Simulation summary

- HfZr2S3Se3 (space group R3, rhombohedral), 2D sheet, 1 layer: HSE06+D3 energy of cleavage 0.24 J m⁻²
- HfTaSe2Te2 (space group P2/m, monoclinic), 2D sheet, 2 layers: rVV10 energy of cleavage 0.47 J m⁻²
- Zr2SSeTe2 (space group Pm, monoclinic), 2D sheet, 4 layers: rVV10 energy of cleavage 0.42 J m⁻²
- InSbO3 (space group R-3, rhombohedral), 2D sheet, 3 layers: MACE-MPA-0+D3(BJ) (machine-learned potential) energy of cleavage 0.32 J m⁻²
- HfTe2 (space group R-3m, rhombohedral), 2D sheet, 1 layer: r2SCAN+D3(BJ) energy of cleavage 0.31 J m⁻²
- Al2Si2P3Br3 (space group P31m, trigonal), 2D sheet, 3 layers: r2SCAN+D3(BJ) energy of cleavage 0.21 J m⁻²
- ScOCl (space group Pmmn, orthorhombic), 2D sheet, 3 layers: r2SCAN+rVV10 energy of cleavage 0.21 J m⁻²
- As (space group P-3m1), sheet, 4 layers: r2SCAN+D3(BJ) energy of cleavage 0.35 J m⁻²
- AlPSiS (space group P3m1, trigonal), 2D sheet, 3 layers: rVV10 energy of cleavage 0.37 J m⁻²
- HfZrS3Se (space group C2/m, monoclinic), 2D sheet, 2 layers: r2SCAN+D3(BJ) energy of cleavage 0.35 J m⁻²
- InSb3STe5 (space group Cm, monoclinic), 2D sheet, 1 layer: HSE06+D3 energy of cleavage 0.25 J m⁻²
- ZrS3 (space group P21/m), sheet, 2 layers: r2SCAN+D3(BJ) energy of cleavage 0.37 J m⁻²
- gamma′-GaSe (space group R-3m, rhombohedral), 2D sheet, 2 layers: PET-OMAD-S+D3(BJ) (machine-learned potential) energy of cleavage 0.50 J m⁻²
- Ca2MnI6 (space group P-31m, trigonal), 2D sheet, 2 layers: rVV10 energy of cleavage 0.25 J m⁻²
- GeS (space group P3m1, trigonal), 2D sheet, 2 layers: r2SCAN+rVV10 energy of cleavage 0.31 J m⁻²